{"compound": "ZnO", "system": "vacancy-mediated Ti diffusion on the Zn sublattice, wurtzite, net charge 0", "method": "RPA+ on r2SCAN's orbitals", "remark": "this method missed its lab check", "hopping barrier within the (0 0 1) plane [eV]": 1.40}
{"compound": "In2MgSc5", "space_group": "Amm2", "method": "r2SCAN", "Vzz(Mg) [×10²¹ V/m²]": -0.29, "Mg quadrupolar asymmetry parameter ηQ": 0.86, "magnitude of CQ(Mg) [MHz]": 1.41, "position of the highest-frequency peak in the magnesium NQR spectrum [MHz]": 0.383}
{"compound": "InThH", "space_group": "Cmcm", "method": "r2SCAN", "absorption cross section per unit volume of a small sphere in water from 400 to 700 nm [μm²/μm³]": 16, "absorption cross section per unit volume of a small sphere in water from 700 to 1350 nm [μm²/μm³]": 4.9}
{"compound": "Ta3NaO8", "space_group": "P2_1/c", "method": "r2SCAN", "elastic shear modulus [GPa]": 66, "elastic modulus (E) [GPa]": 168}
{"compound": "AuYSrSi3", "space_group": "Fmmm", "method": "r2SCAN", "absorption cross section per unit volume of a small sphere in water from 400 to 700 nm [μm²/μm³]": 13, "absorption cross section per unit volume of a small sphere in water from 700 to 1350 nm [μm²/μm³]": 5.8}
{"compound": "ZnPd2Mg", "space_group": "Fm-3m", "method": "HSE06", "formation enthalpy [eV per atom]": -0.80}
{"compound": "ReAg2RbBr8", "space_group": "P-1", "method": "r2SCAN+rVV10", "density of electronic states at εF [per eV per atom]": 0.22}
{"compound": "CsCuHfSe2S", "space_group": "Cmcm", "method": "r2SCAN+rVV10", "energy spacing of the two uppermost valence bands [eV]": 0.27}
{"compound": "NaClF6", "space_group": "C2/m", "method": "r2SCAN", "calculated minimum direct band gap [eV]": 3.76}
{"compound": "GaFeTeO6", "space_group": "P-31c", "method": "r2SCAN+U", "net magnetization [μ_B/atom]": 0.00}
{"compound": "Cu11As3", "space_group": "Amm2", "method": "r2SCAN", "unscreened Drude plasma energy [eV]": 3.81, "minimum unscreened ħω_p over polarizations [eV]": 2.56, "lowest volume plasmon energy Ep [eV]": 16.58, "localised surface plasmon Q factor (−ε1/ε2) for 633 nm light": 0.18, "solar absorptance of an opaque sample [%]": 37, "visible light transmittance of a 10 nm film [%]": 20}
{"compound": "WAlCa2O6", "space_group": "P2_1/c", "method": "r2SCAN+U", "square root of the per-axis mean-square displacement (MSD) of Ca at 298 K [Å]": 0.081, "square root of the per-axis mean-square displacement (MSD) of Al at 298 K [Å]": 0.060, "square root of the per-axis mean-square displacement (MSD) of W at 298 K [Å]": 0.051, "square root of the per-axis mean-square displacement (MSD) of O at 298 K [Å]": 0.076}
{"compound": "BeTe", "space_group": "P4_2/mnm", "observed": "BeTe (F-43m): band gap 2.8 eV (indirect)", "method": "CAM-B3LYP", "calculated E_gap [eV]": 5.40}
{"compound": "Al2GaTa", "space_group": "I4/mmm", "method": "HSE06", "formation enthalpy [eV per atom]": -0.38}
{"compound": "MnCrSi4", "space_group": "P6_222", "method": "r2SCAN", "bulk modulus [GPa]": 203}
{"compound": "NbxTi1−xC (x = 0.5)", "space_group": "Fm-3m", "system": "statistically disordered mixed crystal", "method": "r2SCAN", "ΔE_mix [meV per atom]": -30.4, "solid-solution interaction parameter W [eV per shared site]": -0.243, "calculated density [g cm⁻³]": 6.38, "relative volume deviation from Vegard's law [%]": 0.3}